Simulation summary

Fr2NiCl5 (P4/mmm, No. 123) was studied in HSE06, where its max abs(m) in Ni atomic spheres equals 1.04 μB.
C12H16CuN4O4 (P21/c, No. 14) was studied in HSE06, where its max abs(m) in Cu atomic spheres equals 0.76 μB.
BaSr6Bi3Fe3O16 (I4mm, No. 107) was studied in HSE06, where its max abs(m) in Fe atomic spheres equals 3.80 μB and its max abs(m) in O atomic spheres equals 0.16 μB.
Within HSE06, CsTi2Br7 (P21/m, No. 11) is found to have a max abs(m) in Ti atomic spheres of 0.83 μB.
Ag(NO3)2 (P21/c, No. 14) was studied in HSE06, where its max abs(m) in Ag atomic spheres equals 0.52 μB.
Within HSE06, LiIn2CrCl6 (Fm-3m) is found to have a max abs(m) in Cr atomic spheres of 2.75 μB.
K2Cr3Cl2F6 (P21/c, No. 14) was studied in HSE06, where its max abs(m) in Cr atomic spheres equals 3.11 μB.
U3O7F (Amm2, No. 38) was studied in HSE06, where its max abs(m) in U atomic spheres equals 0.87 μB.